Computed values

We ran r2SCAN meta-GGA on LiBiSeS in R3m and found that its Bi 6s PDOS per atom integrated over occupied states is 2.0, its occupied Bi 6s band centre relative to the VBM is -10.04 eV, its Bi 6p PDOS per atom integrated over occupied states is 2.2, its Se 4p PDOS per atom integrated over occupied states is 4.7, its occupied Se 4p band centre relative to the VBM is -2.11 eV and its S 3p PDOS per atom integrated over occupied states is 4.9.

We ran r2SCAN meta-GGA on Zr5Ga2Al in I4/mcm and found that its Al 3p PDOS per atom integrated over occupied states is 2.5 and its mean energy of the filled aluminum 3p states measured from the Fermi level is -1.70 eV.

We ran r2SCAN meta-GGA on Ba6NiAu3 in P21/c and found that its Ba 5p PDOS per atom integrated over occupied states is 6.0, its mean energy of the filled barium 5p states measured from the Fermi level is -14.29 eV, its Ni 3d PDOS per atom integrated over occupied states is 9.2, its mean energy of the filled nickel 3d states measured from the Fermi level is -1.44 eV, its Au 5d PDOS per atom integrated over occupied states is 9.9 and its mean energy of the filled gold 5d states measured from the Fermi level is -4.58 eV.

We ran r2SCAN meta-GGA on Bi6HfO8(PO4)2 in C2 and found that its P 3p PDOS per atom integrated over occupied states is 1.1, its occupied P 3p band centre relative to the VBM is -5.06 eV, its O 2p PDOS per atom integrated over occupied states is 5.0 and its occupied O 2p band centre relative to the VBM is -2.57 eV.

We ran r2SCAN+rVV10 on CaBiS2F in P4/nmm and found that its Bi 6s PDOS per atom integrated over occupied states is 1.9, its occupied Bi 6s band centre relative to the VBM is -10.33 eV, its Bi 6p PDOS per atom integrated over occupied states is 1.9, its occupied Bi 6p band centre relative to the VBM is -3.60 eV, its S 3p PDOS per atom integrated over occupied states is 4.8 and its occupied S 3p band centre relative to the VBM is -2.20 eV.

We ran r2SCAN meta-GGA on Ba3Sr3Ag2Au in P-62m and found that its Ba 5p PDOS per atom integrated over occupied states is 6.0, its mean energy of the filled barium 5p states measured from the Fermi level is -14.57 eV, its Ag 4d PDOS per atom integrated over occupied states is 9.9, its mean energy of the filled silver 4d states measured from the Fermi level is -4.84 eV, its Au 5d PDOS per atom integrated over occupied states is 9.9 and its mean energy of the filled gold 5d states measured from the Fermi level is -4.57 eV.

When NaBa3PaO6 in R-3c is calculated with r2SCAN meta-GGA, the Ba 5p PDOS per atom integrated over occupied states is 5.9, the occupied Ba 5p band centre relative to the VBM is -10.70 eV, the Pa 6d PDOS per atom integrated over occupied states is 1.8, the occupied Pa 6d band centre relative to the VBM is -2.32 eV, the Pa 5f PDOS per atom integrated over occupied states is 1.6 and the occupied Pa 5f band centre relative to the VBM is -1.15 eV.

When LaZn2AsN in Cmcm is calculated with r2SCAN meta-GGA, the La 5d PDOS per atom integrated over occupied states is 1.7, the mean energy of the filled lanthanum 5d states measured from the Fermi level is -3.52 eV, the La 4f PDOS per atom integrated over occupied states is 0.2, the mean energy of the filled lanthanum 4f states measured from the Fermi level is -2.52 eV, the Zn 3d PDOS per atom integrated over occupied states is 9.9 and the mean energy of the filled zinc 3d states measured from the Fermi level is -8.20 eV.

When AlTiTaO6 in P-31c is calculated with r2SCAN meta-GGA, the Al 3p PDOS per atom integrated over occupied states is 0.6, the occupied Al 3p band centre relative to the VBM is -4.29 eV, the Ti 3d PDOS per atom integrated over occupied states is 1.9, the occupied Ti 3d band centre relative to the VBM is -3.53 eV, the Ta 5d PDOS per atom integrated over occupied states is 2.2 and the occupied Ta 5d band centre relative to the VBM is -4.02 eV.

We ran r2SCAN+rVV10 on CsZnSnBr5 in C2/c and found that its Sn 5p PDOS per atom integrated over occupied states is 1.4, its Br 4p PDOS per atom integrated over occupied states is 5.5 and its occupied Br 4p band centre relative to the VBM is -2.44 eV.

When Rb3(B12H12)At in R-3m is calculated with r2SCAN meta-GGA, the Rb 4p PDOS per atom integrated over occupied states is 6.0, the occupied Rb 4p band centre relative to the VBM is -9.76 eV, the B 2p PDOS per atom integrated over occupied states is 2.4, the occupied B 2p band centre relative to the VBM is -3.11 eV, the H 1s PDOS per atom integrated over occupied states is 1.0 and the occupied H 1s band centre relative to the VBM is -3.33 eV.

When Y4AuGaO in Cmcm is calculated with r2SCAN meta-GGA, the Ga 4p PDOS per atom integrated over occupied states is 2.7, the mean energy of the filled gallium 4p states measured from the Fermi level is -1.59 eV, the O 2p PDOS per atom integrated over occupied states is 4.9 and the mean energy of the filled oxygen 2p states measured from the Fermi level is -6.07 eV.

We ran r2SCAN meta-GGA on La6ZnGa in I4/mmm and found that its Ga 4s PDOS per atom integrated over occupied states is 1.2, its mean energy of the filled gallium 4s states measured from the Fermi level is -5.97 eV, its Ga 4p PDOS per atom integrated over occupied states is 2.1 and its mean energy of the filled gallium 4p states measured from the Fermi level is -1.45 eV.

We ran r2SCAN+rVV10 on Y3Bi2Te in Immm and found that its Y 4d PDOS per atom integrated over occupied states is 2.0, its Bi 6s PDOS per atom integrated over occupied states is 1.6, its mean energy of the filled bismuth 6s states measured from the Fermi level is -11.49 eV, its Bi 6p PDOS per atom integrated over occupied states is 3.9, its mean energy of the filled bismuth 6p states measured from the Fermi level is -2.92 eV and its Te 5s PDOS per atom integrated over occupied states is 1.6.

We ran r2SCAN meta-GGA on KHTeOF4 in P21 and found that its K 3p PDOS per atom integrated over occupied states is 6.0, its occupied K 3p band centre relative to the VBM is -10.31 eV, its H 1s PDOS per atom integrated over occupied states is 0.3, its occupied H 1s band centre relative to the VBM is -5.83 eV, its Te 5s PDOS per atom integrated over occupied states is 1.5 and its occupied Te 5s band centre relative to the VBM is -7.36 eV.

When Sc7Rh2Se2 in Imm2 is calculated with r2SCAN meta-GGA, the Sc 3d PDOS per atom integrated over occupied states is 1.8, the mean energy of the filled scandium 3d states measured from the Fermi level is -1.84 eV, the Rh 4d PDOS per atom integrated over occupied states is 8.4, the mean energy of the filled rhodium 4d states measured from the Fermi level is -2.90 eV, the Se 4p PDOS per atom integrated over occupied states is 4.8 and the mean energy of the filled selenium 4p states measured from the Fermi level is -4.84 eV.